At the HSE06 level, monoclinic Hf7O10F8 (space group Pc, monoclinic) shows a unit cell volume of 654.5 Å³ and a number of formula units Z of 2. According to PBEsol, monoclinic PtSi2 (space group C2/m, monoclinic) has a volume of the conventional unit cell of 186.1 Å³, a number of formula units Z of 4 and a volume per atom of 15.51 Å³.